Computed values

TiPtRu2 (P4/mmm, no. 123)
functional: r2SCAN
conventional cell volume (Z = 1): 57.08 Å³

C40 niobium disilicide
functional: rSCAN
conventional cell volume (9 atoms): 131.8 Å³

NiPt (Pm-3m, no. 221)
functional: MACE-MPA-0 (machine-learned potential)
conventional cell volume: 27.06 Å³
number of formula units Z: 1

Eu7Au3 (P63mc)
functional: r2SCAN
conventional cell volume: 659.2 Å³
number of formula units Z: 2

NdInTe2 (R-3m)
functional: r2SCAN+rVV10
conventional cell volume (hexagonal axes): 420.5 Å³
number of formula units Z: 3

Mg6HgSn (P4/mmm, no. 123)
functional: LDA
conventional cell volume: 170.2 Å³
number of formula units Z: 1
volume per atom: 21.28 Å³

Li6Rh3Si (P-6m2, no. 187)
functional: PBE
conventional cell volume (20 atoms): 303.4 Å³

LiLaW2S8 (I-4, no. 82)
functional: PBEsol
conventional cell volume: 553.5 Å³
number of atoms in the cell: 24
volume per atom: 23.06 Å³